Computed values

compound	symmetry	case	method	work function φ [eV]
B2 Ni5(20-1) surface	C2/c, No. 15	no spin	PBEsol	5.30